Computed values

We ran r2SCAN on Sc4IrPt2 (space group R-3m) and found that its N_3d(E_F) of Sc in states/(eV·Sc atom) is 0.33, its N_5d(E_F) of Ir in states/(eV·Ir atom) is 0.071 and its N_5d(E_F) of Pt in states/(eV·Pt atom) is 0.060.
When CaSiTeO₆ (space group P6̄c2) is calculated with r2SCAN+D3(BJ)-ATM, the volume is 11.8 Å³/atom.